Crystal; Space group; Theory; Result
cubic Hf2SrBaO6; Fm-3m; PBEsol; "volume of the conventional unit cell 560.3 Å³; number of atoms in the cell 40"
monoclinic Al4SrO7; C2/c; SCAN+rVV10; "cell volume V 622.9 Å³; number of formula units Z 4"
Mg2Si; Fm-3m; r²SCANh; "volume of the unit cell 253.7 Å³; number of atoms in the cell 12"
CuAu-ordered InGaP2; P-4m2; PBE; "unit cell volume 94.21 Å³; number of formula units Z 1"
trigonal SiSn; P3m1; r²SCAN+SOC; "volume of the unit cell 546.8 Å³; number of formula units Z 10"
monoclinic Os3ReBaSi4; Cm; r2SCAN; "unit-cell volume (Z = 2) 314.8 Å³; volume per atom 17.49 Å³"
rhombohedral Au3BaSi; R3m; r2SCAN; "volume of the unit cell (hexagonal axes) 350.0 Å³; number of atoms in the cell 15"
spinel Mg2GeO4; -; r²SCAN+D3(BJ)-ATM; "unit cell volume 557.1 Å³; number of formula units Z 8"